DFT results

Q: What does r²SCAN give for MnPdP [P4/nmm, #129]?
A: The formation enthalpy is -0.50 eV/atom.

Q: What does r²SCAN give for ZrV₆P₄ [P-6m2, #187]?
A: The imaginary dielectric function ε_2 (interband only) at 3 eV is 15 and the imaginary dielectric function ε_2 (interband only) at 5 eV is 10.

Task: estimate the r²SCAN with the coupling to phonons result for Sc₃AlO [Pm-3m, #221] (spin-orbit: if heavy).
Answer: r2SCAN electronic specific heat coefficient γ, including any spin-orbit correction 10.64 mJ/(mol K²)

Q: What does HSE06 + SOC give for p-type carriers in Au₃P₁₁ [Cm, #8]?
A: The maximum PF/τ at 300 K is 2.6 ×10¹⁰ W/(m K² s), the maximum PF/τ at 600 K is 9.6 ×10¹⁰ W/(m K² s) and the maximum PF/τ at 900 K is 21 ×10¹⁰ W/(m K² s).

Q: What does r²SCAN give for Y5IrIn4 [P4/mmm]?
A: The saturation magnetization is 0.010 T and the spin polarization ratio at the Fermi level is 4 %.

Q: What does r²SCAN give for amorphous Co66B22Ti12 (remark: a learned potential made the glass; this method failed its lab check)?
A: The phonon thermal conductivity at 300 K is 0.89 W/m-K.

Task: estimate the r²SCAN + SOC result for CdSb₂S₄ [C2/m, #12].
Answer: r²SCAN bandgap including SOC 1.45 eV

Q: What does GGA-PBEsol give for YAu₅ [P4/mmm, #123]?
A: The frequency of the lowest Γ-point optical mode (negative values denote imaginary frequencies) is 52.63 cm⁻¹, the phonon-limited basal-plane resistivity at 300 K is 11.62 micro-ohm cm, the ρ_ph(300 K) along c is 15.61 micro-ohm cm, the EPC constant λ is 0.365 and the conduction-electron mean free path at 300 K is 12.29 nm.

Q: What does r²SCAN+rVV10 with HSE06 band edges give for Se_Br in CsNb₄Br₁₁ [Pmma, #51] (site 4j at 0.09 0.5 0.22, in the growth that favours it most)?
A: The defect formation energy at the valence band maximum (q = +1) is 0.00 eV, the defect formation energy at the valence band maximum (q = 0) is 0.06 eV and the defect formation energy at the valence band maximum (q = -1) is 0.95 eV.

Task: estimate the r²SCAN shifted to the HSE06 gap result for Ga4CO4 [Cmc21].
Answer: refractive index along the a axis at 589 nm 1.95, real part of the refractive index for E ∥ b at 589 nm 1.91 and c-axis refractive index at 589 nm 1.95

Task: estimate the r²SCAN result for Zr₂V₃Mn [R-3m, #166].
Answer: EFG V_zz (Zr) 0.98 ×10²¹ V/m², EFG asymmetry (Zr) 0.00, Zr quadrupolar coupling constant C_Q (absolute value) 4.15 MHz, highest zero-field quadrupole resonance frequency of the Zr nuclei 1.25 MHz, EFG V_zz (V) -1.13 ×10²¹ V/m² and EFG asymmetry (V) 0.35

Q: What does r²SCAN give for Ag2GaAlS4 [I-4]?
A: The heat capacity per unit mass at constant volume and 298 K is 0.404 J g⁻¹ K⁻¹.

Q: What does r²SCAN+D3(BJ) give for ZnCu₃O₄ [Pm-3m, #221]?
A: The ρ is 7.224 g/cc, the average nearest-neighbor distance is 2.095 Å, the length of lattice vector a is 4.190 Å, the mean nearest-neighbour (NN) distance of zinc for a coordination number of 6 is 2.095 Å and the mean nearest-neighbour (NN) distance of copper for a coordination number of 6 is 2.095 Å.

Task: estimate the r²SCAN result for Cu₃AsSeS₃ [R3m, #160].
Answer: ρ 4.824 g/cc, average nearest-neighbor distance 2.287 Å, length of lattice vector a 7.511 Å, cell parameter along the c axis 9.316 Å, mean nearest-neighbour (NN) distance of sulfur for a coordination number of 4 2.281 Å and mean nearest-neighbour (NN) distance of selenium for a coordination number of 4 2.403 Å

Q: What does MACE-MPA-0 (machine-learned potential) give for GdNiAl₄Ge₂ [R-3m, #166]?
A: The bulk modulus is 78 GPa.

Task: estimate the r²SCAN result for Ga on InGaAs2(001).
Answer: interface energy 0.59 J m-2

Task: estimate the r²SCAN with HSE06 band edges result for Fe_Cu in Cu₂CdGeSe₃S [Cm, #8].
Answer: unpaired electron number in the q = +1 state 4 and unpaired electron number in the q = 0 state 3

Q: What does a dielectric-dependent hybrid + SOC give for SrSnO3/Ba0.5Ca0.5HfO3 on LaScO3(001) (remark: this method failed a lab check: barrier for electrons)?
A: The barrier height for electrons going from SrSnO₃ to Ba₀.₅Ca₀.₅HfO₃ is 1.91 eV.

Task: estimate the r²SCAN result for BaCaO₂ [Pnma, #62].
Answer: G-modulus 38.8 GPa, modulus of elasticity 101 GPa, transverse contraction ratio 0.30, ρ 4.94 g/cc, bulk modulus under hydrostatic loading 83.3 GPa and elastic anisotropy (universal index) 0.49

Q: What does r²SCAN give for Sc4Ru3Sn [R-3m]?
A: The width of the hyperbolic region is 0.00 eV and the average imaginary part of the interband relative permittivity (800–2500 nm) is 37.

Task: estimate the r²SCAN result for Nb₂Ru₃Zn [Cmmm, #65].
Answer: maximum ρλ over the transport axes 39.5 ×10⁻¹⁶ Ω m²

Q: What does r²SCAN+rVV10 give for Al₀.₇₉Si₀.₂₁O₁.₂₄₈N₀.₂₃₈ glass (remark: a learned potential made the glass)?
A: The mass density is 3.064 g/cc, the modulus of elasticity is 164.642 GPa, the average cation coordination number is 4.410, the average distance between bonded atoms is 1.792 Å and the formation energy per atom is -2.821 eV/atom.

Task: estimate the r²SCAN+U shifted to the HSE06 gap result for GdVF₆ [Fm-3m, #225].
Answer: long-wavelength limit of the optical refractive index n_∞ 1.43, high-frequency dielectric constant ε_∞ 2.05, index of refraction n for 589 nm light 1.44, Abbe number 61, energy at which direct absorption first reaches 1 per micrometre 3.77 eV and calculated offset of the absorption onset above the band gap 0.20 eV

Q: What does r²SCAN+rVV10 give for Bi₅S₇ [C2/m, #12]?
A: The lowest of the three principal plasma energies is 1.21 eV, the second-highest principal plasma energy divided by the highest is 0.78, the solar absorptance of a flat surface is 60 %, the daylight transmittance at a film thickness of 10 nm is 32 %, the localized surface plasmon resonance quality factor −ε_1/ε_2 at 633 nm is 0.00 and the R at 633 nm is 38 %.

Q: What does r²SCAN+rVV10 give for Ba₂ZnSb [Amm2, #38]?
A: The elastic constant C11 is 42.6 GPa, the elastic constant C12 is 21.4 GPa, the elastic constant C13 is 16.3 GPa, the elastic constant C22 is 51.3 GPa, the elastic constant C23 is 20.4 GPa and the elastic constant C33 is 50.7 GPa.

Q: What does r²SCAN give for LaY₂Al₃ [P4/mmm, #123]?
A: The occupation n_3p per Al atom is 2.1 and the Al 3p-band center vs. E_F (occupied states) is -2.03 eV.

Q: What does GGA-PBEsol give for CGeSi₆ [Amm2, #38]?
A: The atomic volume is 17.5 Å^3/atom.

Task: estimate the r²SCAN result for V₆CoAs [Pm-3, #200].
Answer: EFG V_zz (V) -3.86 ×10²¹ V/m², EFG asymmetry (V) 0.07, V quadrupolar coupling constant C_Q (absolute value) 4.85 MHz, highest zero-field quadrupole resonance frequency of the V nuclei 1.04 MHz, EFG V_zz (Co) 0.00 ×10²¹ V/m² and EFG V_zz (As) 0.00 ×10²¹ V/m²

Task: estimate the r²SCAN+rVV10 shifted to the HSE06 gap result for CuGa₂Te₃I [Cm, #8].
Answer: real part of the refractive index for E ∥ b at 589 nm 3.08, refractive index at 589 nm nearly normal to the bc plane 3.36 and principal refractive index at 589 nm (axis inclined 4° to c) 3.45

Task: estimate the r²SCAN + SOC result for p-type carriers in Cd₄Te₂SeS [I-42m, #121] (remark: The undoped crystal's own electrons and holes change the coefficient by 10 μV/K or more up to 10¹⁸ per cm³ at 900 K, and the second set's often at heavier doping and lower temperature too. Those values hang on the gap, and on giving electrons and holes the same relaxation time. r2SCAN usually makes a gap too narrow. HSE06 gives these bands a gap of 1.16 eV).
Answer: maximum PF/τ at 300 K 6.0 ×10¹⁰ W/(m K² s), maximum PF/τ at 600 K 23 ×10¹⁰ W/(m K² s) and maximum PF/τ at 900 K 43 ×10¹⁰ W/(m K² s)

Q: What does r²SCAN+rVV10 give for (NH4)2CuBr4·2H2O [P42/mnm]?
A: The electron DOS effective mass is 13 m_e, the effective DOS N_c (T = 300 K) is 1.1e+21 per cm³, the spacing of the two lowest conduction bands in the spin channel of the CBM is 0.00 eV, the absolute energy difference between the majority- and minority-spin conduction band edges is 2.99 eV, the hole effective mass is 1.6 m_e and the valence-band density-of-states effective mass is 0.95 m_e.

Q: What does rVV10 give for Sn₂O₃ [R-3, #148]?
A: The calculated E_g is 2.29 eV.